TiO(C4O4) in P1 was studied in r2SCAN+rVV10, where its unit-cell volume equals 113.3 Å³ and its number of atoms in the cell equals 10.

Within revPBE, rock-salt ZnTe in Fm-3m is found to have a volume of the unit cell (8 atoms) of 201.9 Å³.

Within DFT (r2SCAN), TaAu3 in Fm-3m, cubic is found to have a conventional cell volume of 276.5 Å³, a number of atoms in the cell of 16 and a volume per atom of 17.28 Å³.

chalcopyrite zinc silicon phosphide was studied in hybrid DFT (HSE06), where its cell volume equals 305.4 Å³ and its number of formula units Z equals 4.

ordered GaBr1.5Cl0.5 in Cm, monoclinic was studied in r2SCAN+rVV10, where its unit-cell volume equals 361.1 Å³, its number of atoms in the cell equals 12 and its volume per atom equals 30.09 Å³.

Within vdW-DF-cx, Ac2NI3 in Pbcn, orthorhombic is found to have a unit cell volume of 820.6 Å³, a number of formula units Z of 4 and a volume per atom of 34.19 Å³.

KMg(SO4)F in P63, hexagonal was studied in DFT (r2SCAN), where its volume of the unit cell (Z = 2) equals 201.8 Å³.

Within PET-OMat-S (machine-learned potential), NaHS in I4/m is found to have a conventional cell volume of 423.6 Å³ and a number of atoms in the cell of 24.

KAu4Sn2 in I4/mcm, tetragonal was studied in DFT (r2SCAN), where its unit cell volume (Z = 4) equals 662.8 Å³.

Within DFT (r2SCAN), Fe2Ni5Cu in I4/mmm is found to have a cell volume V of 175.7 Å³, a number of formula units Z of 2 and a volume per atom of 10.98 Å³.

Ba2HgS5 in Pnma, orthorhombic was studied in optB86b-vdW, where its unit cell volume (Z = 4) equals 870.4 Å³ and its volume per atom equals 27.20 Å³.

HfTiAg in P4/nmm, tetragonal was studied in optB88-vdW, where its unit cell volume (6 atoms) equals 112.0 Å³.

Within r2SCAN+D3(BJ)-ATM, calcium peroxide in Pna21, orthorhombic is found to have a unit-cell volume of 147.4 Å³ and a number of formula units Z of 4.

Within MACE-MPA-0 (machine-learned potential), Mo4GaGeC2 in P-6m2, hexagonal is found to have a unit cell volume (8 atoms) of 104.8 Å³ and a volume per atom of 13.10 Å³.

ordered K0.5Na0.5LuO2 in R-3m, rhombohedral was studied in r2SCANh, where its unit cell volume (hexagonal axes) equals 337.9 Å³ and its number of atoms in the cell equals 24.

Within EAM (force field), TaFe2 in P63/mmc, hexagonal is found to have a unit cell volume of 156.4 Å³, a number of formula units Z of 4 and a volume per atom of 13.03 Å³.

Within HISS, PdGe2 in Cmce, orthorhombic is found to have a unit cell volume of 410.6 Å³ and a number of formula units Z of 8.

Zr9C6As4 in P-3m1, trigonal was studied in DFT (r2SCAN), where its cell volume (19 atoms) equals 297.9 Å³.

Within MACE-MPA-0 (machine-learned potential), NiAs-type NiTe in P63/mmc is found to have a cell volume V of 74.95 Å³ and a number of atoms in the cell of 4.

Ti3Mo3Ge5 in Cm, monoclinic was studied in PET-OMAD-S (machine-learned potential), where its cell volume equals 383.8 Å³ and its number of formula units Z equals 2.

CaIn4As2 in C2/m, monoclinic was studied in DFT (r2SCAN), where its unit cell volume equals 361.8 Å³, its number of formula units Z equals 2 and its volume per atom equals 25.84 Å³.

ScZrPt2SnBi in P-4m2, tetragonal was studied in DFT (r2SCAN), where its unit cell volume (6 atoms) equals 133.1 Å³.

Pd3Ga in P63/mmc, hexagonal was studied in hybrid DFT (HSE06), where its volume of the unit cell (Z = 2) equals 118.0 Å³.

Within DFT (r2SCAN), In3Al4P4As3 in R3m, rhombohedral is found to have a volume of the conventional unit cell (hexagonal axes) of 996.4 Å³ and a number of formula units Z of 3.

Ta2VC2Si in I4mm, tetragonal was studied in DFT (PBEsol), where its unit-cell volume (Z = 2) equals 155.8 Å³.

Within SevenNet-l3i5 (machine-learned potential), La6Cu2ZnAg3 in I4mm, tetragonal is found to have a volume of the conventional unit cell (24 atoms) of 637.9 Å³.

URh2Ge2 in P4/nmm, tetragonal was studied in DFT (r2SCAN), where its unit cell volume (10 atoms) equals 178.2 Å³.

CoAgAl in I4mm, tetragonal was studied in DFT (r2SCAN), where its unit cell volume equals 81.42 Å³ and its number of formula units Z equals 2.

Within DFT (r2SCAN), ThZnAsN in P4/nmm, tetragonal is found to have a volume of the conventional unit cell (8 atoms) of 151.6 Å³.

Sn3Si in P-4m2, tetragonal was studied in r2SCAN+rVV10, where its unit cell volume equals 122.8 Å³, its number of formula units Z equals 1 and its volume per atom equals 30.70 Å³.

CaMg2Cl6 in P-31m, trigonal was studied in DFT (r2SCAN), where its cell volume equals 212.5 Å³ and its number of formula units Z equals 1.

Within hybrid DFT (HSE06), Pt2AuZn3 in P4/mmm, tetragonal is found to have a cell volume V of 89.29 Å³ and a number of formula units Z of 1.